Simulation summary

Task: estimate the DFT (r2SCAN) result for largely disordered W3Y/a-Al2O3, with 4.5 interfacial O atoms per nm² (remark: a learned potential made the glass; this method failed its lab check).
Answer: effective work function 3.734 eV

Task: estimate the DFT (r2SCAN) result for largely disordered Al3Be on amorphous ZrO2 with 4.5 O/nm² between them (remark: a learned potential made the glass; this method failed its lab check).
Answer: effective work function 3.723 eV

Task: estimate the DFT (r2SCAN) result for crystalline Nb3TaC4/a-HfO2, with 2 interfacial O atoms per nm² (remark: a learned potential made the glass; this method failed its lab check).
Answer: effective work function 4.930 eV

Task: estimate the DFT (r2SCAN) result for largely disordered LuPd on amorphous HfO2 with 4.5 O/nm² between them (remark: a learned potential made the glass; this method failed its lab check).
Answer: effective work function 3.461 eV

Q: What does DFT (r2SCAN) give for Ni3Pt/a-Al2O3 (remark: a learned potential made the glass; this method failed a lab check: effective work function on HfO₂)?
A: The effective work function is 4.676 eV.

Task: estimate the DFT (r2SCAN) result for NiSc/a-SiO2 (remark: a learned potential made the glass).
Answer: effective work function 3.351 eV, work function of the parted electrode 2.987 eV and unrelaxed work of separation 2.294 J/m²

Task: estimate the DFT (r2SCAN) result for crystalline Ta3MoC4/a-Al2O3, with 7 interfacial O atoms per nm² (remark: a learned potential made the glass; this method failed its lab check).
Answer: effective work function 4.534 eV

Q: What does DFT (r2SCAN) give for Ca3Be/a-HfSiO4 (remark: a learned potential made the glass; this method failed a lab check: effective work function on HfO₂)?
A: The effective work function is 3.62 eV.

Task: estimate the DFT (r2SCAN) result for largely disordered Ca3Ba on amorphous HfO2 with 2 O/nm² between them (remark: a learned potential made the glass; this method failed its lab check).
Answer: effective work function 3.292 eV

Q: What does DFT (r2SCAN) give for AlLa/a-HfO2 (remark: a learned potential made the glass; this method failed a lab check: effective work function on HfO₂)?
A: The effective work function is 3.25 eV.

Q: What does DFT (r2SCAN) give for crystalline NbTiN2 on amorphous ZrO2 (remark: a learned potential made the glass; this method failed its lab check)?
A: The effective work function is 3.771 eV.

Q: What does DFT (r2SCAN) give for CaPt/a-HfO2 (remark: a learned potential made the glass; this method failed a lab check: effective work function on HfO₂)?
A: The effective work function is 3.268 eV.

Task: estimate the DFT (r2SCAN) result for Fe3Al/a-Al2O3 (remark: a learned potential made the glass; this method failed a lab check: effective work function on HfO₂).
Answer: effective work function 4.087 eV

Task: estimate the DFT (r2SCAN) result for ReRu/a-HfSiO4 (remark: a learned potential made the glass; this method failed a lab check: effective work function on HfO₂).
Answer: effective work function 4.425 eV

Task: estimate the DFT (r2SCAN) result for crystalline W3Al/a-Al2O3, with 7 interfacial O atoms per nm² (remark: a learned potential made the glass; this method failed its lab check).
Answer: effective work function 4.272 eV

Q: What does DFT (r2SCAN) give for BeZr/a-HfO2 (remark: a learned potential made the glass; this method failed a lab check: effective work function on HfO₂)?
A: The effective work function is 3.475 eV.

Q: What does DFT (r2SCAN) give for crystalline Hf3Ta on amorphous HfO2 with 7 O/nm² between them (remark: a learned potential made the glass; this method failed its lab check)?
A: The effective work function is 3.528 eV.

Task: estimate the DFT (r2SCAN) result for PtV/a-HfSiO4 (remark: a learned potential made the glass; this method failed a lab check: effective work function on HfO₂).
Answer: effective work function 4.429 eV